{"formula": "UHf4C5", "sg": "R-3m", "xc": "DFT-r2SCAN", "net magnetic moment [μB/formula unit]": 0.00}
{"formula": "NaNi3O6", "sg": "C2/m", "xc": "r2SCAN+U", "remark": "the magnetic order is undecided", "net magnetic moment [μB/formula unit]": 1.0}